{"formula": "Nb3In2HS6", "sg": "P-3c1", "case": "face: (0 0 1)", "xc": "r²SCAN+rVV10", "proportion of the equilibrium crystal habit covered by {0001} faces [%]": 66}